Computed values

Y6Ge2Te3S (C2/m)
functional: r2SCAN+rVV10
unscreened Drude plasma frequency ħω_p: 3.49 eV
smallest principal value of unscreened ħω_p: 2.72 eV
lowest plasmon excitation energy: 1.04 eV
optical transparency window width ΔE above the plasmon: 0.00 eV
solar absorptance α$_s$ (opaque): 62 %
visible light transmittance of a 10 nm film: 45 %

Zr$_6$IrZn$_5$ (Cmmm)
functional: r2SCAN meta-GGA
unscreened Drude plasma frequency ħω_p: 2.38 eV
smallest principal value of unscreened ħω_p: 2.12 eV
lowest plasmon excitation energy: 15.23 eV
solar absorptance α$_s$ (opaque): 43 %
visible light transmittance of a 10 nm film: 19 %
spectral extent of optical hyperbolicity: 0.00 eV

AuGa$_2$Te$_4$ (P-42m)
functional: r2SCAN+rVV10
unscreened Drude plasma frequency ħω_p: 2.72 eV
smallest principal value of unscreened ħω_p: 1.58 eV
lowest plasmon excitation energy: 15.06 eV
solar absorptance α$_s$ (opaque): 68 %
visible light transmittance of a 10 nm film: 56 %
spectral extent of optical hyperbolicity: 0.28 eV

ErAuAl (Pnma)
functional: r2SCAN meta-GGA
unscreened Drude plasma frequency ħω_p: 3.70 eV
smallest principal value of unscreened ħω_p: 2.90 eV
lowest plasmon excitation energy: 14.06 eV
LSPR quality factor −ε′/ε″ (λ = 633 nm): 0.14
solar absorptance α$_s$ (opaque): 42 %
visible light transmittance of a 10 nm film: 30 %

IrCuZn$_2$ (Pmmn)
functional: r2SCAN meta-GGA
unscreened Drude plasma frequency ħω_p: 5.62 eV
smallest principal value of unscreened ħω_p: 4.95 eV
lowest plasmon excitation energy: 16.79 eV
LSPR quality factor −ε′/ε″ (λ = 633 nm): 0.59
solar absorptance α$_s$ (opaque): 34 %
visible light transmittance of a 10 nm film: 28 %

Ca3Au2Si3 (Cmcm)
functional: r2SCAN meta-GGA
unscreened Drude plasma frequency ħω_p: 3.12 eV
smallest principal value of unscreened ħω_p: 1.63 eV
lowest plasmon excitation energy: 13.67 eV
solar absorptance α$_s$ (opaque): 52 %
visible light transmittance of a 10 nm film: 28 %
spectral extent of optical hyperbolicity: 0.00 eV

HfZr$_2$NiRh$_2$Al$_3$ (Amm2)
functional: r2SCAN meta-GGA
unscreened Drude plasma frequency ħω_p: 3.41 eV
smallest principal value of unscreened ħω_p: 1.91 eV
lowest plasmon excitation energy: 16.72 eV
solar absorptance α$_s$ (opaque): 42 %
visible light transmittance of a 10 nm film: 16 %
spectral extent of optical hyperbolicity: 0.00 eV

Ca$_3$AuAl$_3$Sn$_2$ (P-62m)
functional: r2SCAN meta-GGA
unscreened Drude plasma frequency ħω_p: 2.31 eV
smallest principal value of unscreened ħω_p: 2.23 eV
lowest plasmon excitation energy: 13.36 eV
solar absorptance α$_s$ (opaque): 43 %
visible light transmittance of a 10 nm film: 18 %
spectral extent of optical hyperbolicity: 0.00 eV